vdW-DF2 run on Zn2InNi2Ca (No. 164) finished: cell volume V = 116.5 Å³, number of atoms in the cell = 6, volume per atom = 19.42 Å³
r²SCAN run on PdRbCsTeO5 (No. 11) finished: cell volume V = 607.7 Å³, number of atoms in the cell = 36, volume per atom = 16.88 Å³
r²SCAN run on TmAsSe (No. 62) finished: cell volume V (12 atoms) = 257.8 Å³, volume per atom = 21.48 Å³
LDA run on SnCa3F2 (No. 63) finished: unit cell volume (24 atoms) = 523.0 Å³
r²SCAN run on ordered Ta0.5Nb1.5PtSi2 (No. 8) finished: unit cell volume (20 atoms) = 304.7 Å³
r²SCAN+rVV10 run on Ga2ZnSiAs4 (No. 121) finished: unit cell volume = 349.8 Å³, number of formula units Z = 2
MEAM (force field) run on osbornite (TiN) finished: volume of the conventional unit cell = 76.17 Å³, number of atoms in the cell = 8
r²SCAN+rVV10 run on H3O4N (No. 146) finished: unit cell volume (hexagonal axes) = 210.2 Å³, number of formula units Z = 3, volume per atom = 8.760 Å³
r²SCAN-L run on GaTi3C (No. 221) finished: unit cell volume (5 atoms) = 71.37 Å³
MACE-MPA-0 (machine-learned potential) run on ordered Hf1.5Zr0.5CN (No. 25) finished: conventional cell volume = 97.29 Å³, number of atoms in the cell = 8
MACE-MPA-0 (machine-learned potential) run on Co2P2O7 (C2/m) finished: volume of the conventional unit cell = 247.6 Å³, number of atoms in the cell = 22, volume per atom = 11.25 Å³
r²SCAN run on SnSb (No. 194) finished: cell volume V = 117.1 Å³, number of formula units Z = 2, volume per atom = 29.28 Å³
GGA-PBEsol run on Na2O (No. 166) finished: volume of the conventional unit cell (hexagonal axes, 18 atoms) = 298.1 Å³
PET-OMat-S (machine-learned potential) run on CuFe4Cr (No. 216) finished: unit-cell volume = 289.4 Å³, number of atoms in the cell = 24
HSE06 run on V6Mo3MnCr2 (Cmmm) finished: unit-cell volume (Z = 2) = 311.2 Å³
CHGNet 0.3.0 (machine-learned potential) run on L12 FePd3 finished: unit cell volume (4 atoms) = 58.47 Å³, volume per atom = 14.62 Å³
SevenNet-0 (machine-learned potential) run on weberite-type Ca2Sb2O7 finished: volume of the unit cell = 579.4 Å³, number of atoms in the cell = 44, volume per atom = 13.17 Å³
GGA-PBEsol run on AlIn2P3 (No. 156) finished: unit cell volume = 141.9 Å³, number of atoms in the cell = 6
GGA-PBEsol run on Pt6Rh4NdLa (No. 71) finished: cell volume V = 420.9 Å³, number of atoms in the cell = 24
GGA-PBEsol run on SnBa2Te3 (No. 15) finished: unit-cell volume = 933.2 Å³, number of formula units Z = 4
PET-MAD-S 1.6 (machine-learned potential) run on Pb8Te (No. 139) finished: unit-cell volume (Z = 2) = 564.0 Å³
r²SCAN run on Ir3Se2Te4 (No. 12) finished: cell volume V (Z = 2) = 407.1 Å³, volume per atom = 22.61 Å³
r²SCAN run on InTlRb2Br4 (No. 10) finished: unit cell volume (8 atoms) = 314.2 Å³
GGA-PBEsol run on ZrNi2Si2 (I4/mmm) finished: unit cell volume (10 atoms) = 134.3 Å³, volume per atom = 13.43 Å³
PET-OMat (a learned potential that was trained on PBE), at its own relaxed structure and not DFT's run on B4C (No. 8) finished: cell volume (30 atoms) = 218.1 Å³
r²SCAN+rVV10 run on Ni3PdSn3 (Cm) finished: conventional cell volume = 228.7 Å³, number of atoms in the cell = 14
SevenNet-l3i5 (machine-learned potential) run on TiRbPBr2 (No. 187) finished: volume of the conventional unit cell = 153.6 Å³, number of atoms in the cell = 5
SevenNet-l3i5 (machine-learned potential) run on Hf2Al3C4 (P63/mmc) finished: unit cell volume (18 atoms) = 213.6 Å³
Stillinger-Weber (force field) run on Zn4HgTe5 (No. 44) finished: unit cell volume = 587.4 Å³, number of formula units Z = 2
r²SCAN run on Pb3GeS2Se2 (No. 65) finished: unit cell volume = 420.9 Å³, number of atoms in the cell = 16
rVV10 run on Cu7Zn (No. 225) finished: unit cell volume (Z = 4) = 394.4 Å³, volume per atom = 12.32 Å³
LDA run on 1T-TiTe2 (P-3m1) finished: cell volume V = 76.10 Å³, number of atoms in the cell = 3